Computed values

| Crystal | Symmetry | System | Method | Maximum dynamically screened moment of a d shell in the paramagnetic state [μ_B] | Largest instantaneous d-shell moment m_inst [μ_B] |
|---|---|---|---|---|---|
| CoRh2In | Fm-3m, cubic | - | PBEsol+DMFT | 1.961 | 2.063 |
| HfCo3Al2 | P-3m1, trigonal | point defect Ga_Co (next to 4 Al and 4 Hf), 1 in 18 | PBEsol+DMFT | 0.374 | 1.415 |